DFT results

PBE+D3(BJ) predicts that AsPF10 (space group P-1, no. 2) has a cell volume V (Z = 1) of 161.2 Å³ and a volume per atom of 13.43 Å³. DFT-r2SCAN predicts that HfZrO (space group P21/c) has a cell volume V of 186.8 Å³, a number of atoms in the cell of 12 and a volume per atom of 15.57 Å³. DFT-r2SCAN predicts that Pt2AuZn (space group Pmm2, no. 25) has a cell volume V (Z = 1) of 61.71 Å³. PET-OMAD-S (machine-learned potential) gives NaLiCs2S2 (space group C2/m) a cell volume V (12 atoms) of 388.2 Å³ and a volume per atom of 32.35 Å³.